LDA predicts that tetragonal zirconium silicide (Zr$_{3}$Si$_{2}$) (P4/mbm) has a total magnetic moment per formula unit of 0.00 μB.